With SevenNet-0 (machine-learned potential), we obtain for RuPtNi₂Ge₂ [P4mm] a mean atomic volume of 13.5 Å³/atom.

With DFT-r2SCAN, we obtain for CsV₅Se₈ [C2/m] a mean atomic volume of 22.2 Å³/atom.